Simulation summary

BaPd₂Ag₂In in Cmmm
functional: r²SCAN
volume of the unit cell (Z = 2): 265.7 Å³
volume per atom: 22.14 Å³

Ca₃Ti₂O₇ in Cmc2₁
functional: r²SCAN+rVV10
unit-cell volume (48 atoms): 566.4 Å³

Y₆CoI₁₀ in P-1
functional: r²SCAN+U+rVV10
conventional cell volume: 615.4 Å³
number of atoms in the cell: 17

Mg₂BN₂Br in C2/c
functional: r²SCAN
volume of the unit cell: 370.6 Å³
number of atoms in the cell: 24

Ba₂NiOsO₆ in Fm-3m
functional: r²SCAN+U
volume of the conventional unit cell: 522.0 Å³
number of atoms in the cell: 40

Sr6RhIr in Amm2
functional: r²SCAN+rVV10
unit cell volume (Z = 2): 578.9 Å³

Al₅P₄Sb in I-4
functional: r²SCAN
conventional cell volume (20 atoms): 441.2 Å³
volume per atom: 22.06 Å³

NbO(AsO₄) in P4/n
functional: r²SCAN+rVV10
cell volume: 171.9 Å³
number of atoms in the cell: 14
volume per atom: 12.28 Å³

Sc₅Zn₄Al in P4/mmm
functional: GGA-PBEsol
cell volume (10 atoms): 181.5 Å³

t-selenium
functional: PBEsol+D3(BJ)
remark: doubtful: it relaxed to a cell whose proportions differ from the given one's by over 8%
volume of the unit cell: 66.66 Å³
number of atoms in the cell: 3

CaCdZn in Ima2
functional: PET-OMAD-S (machine-learned potential)
cell volume (12 atoms): 272.4 Å³
volume per atom: 22.70 Å³

Ti₃Pt₄ in I4/mmm
functional: vdW-DF-cx
unit-cell volume: 219.1 Å³
number of atoms in the cell: 14
volume per atom: 15.65 Å³

Mg₂TiO₃ in P6₃/mmc
functional: r²SCAN
unit cell volume: 111.7 Å³
number of atoms in the cell: 12
volume per atom: 9.310 Å³

Ti₃Cu₂In₃ in P-62m
functional: r²SCAN
remark: doubtful
unit cell volume (8 atoms): 138.0 Å³
volume per atom: 17.25 Å³

HfTaC₂ in P4/mmm
functional: revPBE
unit-cell volume (Z = 1): 47.82 Å³

Mn₂Fe₃Co₂ in C2/m
functional: r²SCAN
cell volume (14 atoms): 171.7 Å³